First-principles data

Y3Sc3CuTe2 [P-62m]
functional: r²SCAN
wavelength (dip in reflectance): 490 nm
reflectance (dip in reflectance): 34 %